First-principles data

Cu3 Sb1 (P-3, #147) was studied in r2SCAN, for its lowest face, where its E_surf equals 0.02 J/m² and its work function Φ equals 4.39 eV.